Q: What does r2SCAN with HSE06 band edges give for Ni₃Ge/InP(110) (remark: this method failed its lab check)?
A: The barrier height Φ_Bn is 0.31 eV and the barrier height Φ_Bp is 1.02 eV.

Q: What does r2SCAN with HSE06's shift give for amorphous Ge37Sb25Te38 (remark: a learned potential made the glass; this method failed a lab check: Tauc gap, between like materials)?
A: The theoretical Tauc optical gap is 0.261 eV.

Q: What does PBEsol+DMFT give for Cr₂Sc₂Ba₃As₂O₅ (space group No. 139) (-3% biaxial strain in the (100) plane, other dimensions held)?
A: The largest local d moment surviving at long times in the paramagnet is 3.651 μB and the largest instantaneous d-electron local moment is 3.887 μB.

Task: estimate the vdW-DF result for L12 InMg₃ (remark: without LO-TO splitting).
Answer: ω_max(Γ) 223 cm^-1